Calculated properties

formula; space group; functional; volume of the unit cell (Z = 2) [Å³]
tetragonal calcium rhodium silicide CaRh2Si2; I4/mmm, tetragonal; DFT-PBE; 168.7